First-principles data

Within r²SCAN with HSE06 band edges, a crystalline IrNi/a-Al₂O₃ stack, with 4.5 O/nm² at the interface (remark: a learned potential made the glass; doubtful) is found to have a hole barrier of 2.767 eV.
amorphous Al0.5Sc0.5O1.29N0.14 on 4H-SiC was studied in r²SCAN with hybrid band edges (remark: a learned potential made the glass), where its hole barrier equals 1.58 eV.
Within r²SCAN with HSE06 band edges, an Os₃Nb/a-HfO₂ stack (remark: a learned potential made the glass; doubtful) is found to have a hole barrier of 3.648 eV.
Within r²SCAN with HSE06 band edges, a ZnSi/a-HfO₂ stack (remark: a learned potential made the glass; doubtful) is found to have a hole barrier of 4.144 eV.
crystalline Mo3NbC4 on amorphous Al2O3 with 4.5 O/nm² between them was studied in r²SCAN with HSE06 band edges (remark: a learned potential made the glass; doubtful), where its hole barrier equals 3.798 eV.
Within r²SCAN+rVV10 with HSE06 band edges, the fcc Pt(100)/tetragonal PbClF(001) interface (remark: this method failed a lab check: a barrier's change between two metals on one substrate) is found to have a hole barrier of 2.76 eV.
Within r²SCAN with HSE06 band edges, Yb on InAlAs2(110) (remark: this method failed a lab check: a barrier's change between two contacts on one III–V crystal; this method failed a lab check: a barrier's change between two nitrides or other such compounds on Si or Ge) is found to have a hole barrier of 1.24 eV.
Within r²SCAN with HSE06 band edges, largely disordered AlCu on amorphous Al2O3 with 2 O/nm² between them (remark: a learned potential made the glass; doubtful) is found to have a hole barrier of 4.645 eV.
a Re₃Ru/a-ZrO₂ stack was studied in r²SCAN with HSE06 band edges (remark: a learned potential made the glass; doubtful), where its hole barrier equals 3.563 eV.
amorphous Ge1O1.45N0.36 on GaN was studied in r²SCAN with hybrid band edges (remark: a learned potential made the glass), where its hole barrier equals 0.876 eV.
Within r²SCAN with HSE06 band edges, a crystalline Nb₃Ti/a-Al₂O₃ stack, with 4.5 O/nm² at the interface (remark: a learned potential made the glass; doubtful) is found to have a hole barrier of 4.175 eV.
a Nb/a-HfO₂ stack was studied in r²SCAN with HSE06 band edges (remark: a learned potential made the glass; doubtful), where its hole barrier equals 4.131 eV.
the TaN(101̄0) (P6̄m2)/rhombohedral Bi₂Se₃(0001) interface was studied in r²SCAN+rVV10 with HSE06 band edges (remark: this method failed a lab check: a barrier's change between two metals on one substrate), where its hole barrier equals 0.40 eV.
crystalline TaZrN2 on amorphous HfO2 was studied in r²SCAN with HSE06 band edges (remark: a learned potential made the glass; doubtful), where its hole barrier equals 3.803 eV.
Within r²SCAN+rVV10 with HSE06 band edges, the rhombohedral Ti₅Al₂C₃(0001)/cubic PbS(111) interface (remark: this method failed a lab check: a barrier's change between two metals on one substrate) is found to have a hole barrier of 0.864 eV.
Within r²SCAN with HSE06 band edges, a largely disordered Al₃Ru/a-Al₂O₃ stack, with 7 O/nm² at the interface (remark: a learned potential made the glass; doubtful) is found to have a hole barrier of 4.804 eV.
an Ir₃Ru/a-ZrO₂ stack was studied in r²SCAN with HSE06 band edges (remark: a learned potential made the glass; doubtful), where its hole barrier equals 3.178 eV.
a HfPt/a-HfSiO₄ stack was studied in r²SCAN with HSE06 band edges (remark: a learned potential made the glass; doubtful), where its hole barrier equals 4.666 eV.
a crystalline CdW/a-ZrO₂ stack, with 7 O/nm² at the interface was studied in r²SCAN with HSE06 band edges (remark: a learned potential made the glass; doubtful), where its hole barrier equals 3.285 eV.
Within r²SCAN with HSE06 band edges, a Sn₃Ir/a-HfO₂ stack (remark: a learned potential made the glass; doubtful) is found to have a hole barrier of 3.73 eV.
Within r²SCAN with HSE06 band edges, a crystalline VN/a-Al₂O₃ stack, with 4.5 O/nm² at the interface (remark: a learned potential made the glass; doubtful) is found to have a hole barrier of 2.694 eV.